Compound, Space group, System, Functional, Substitutional energy [eV]
W2P3, C2/m, "As substituting for P (site 1 of 3), 1 in 18", r2SCAN, 0.6
Cu2InGaS4, "I-42m, no. 121", "Ag dopant on a Cu site (Ag_Cu), 1 in 8", PBEsol, 0.5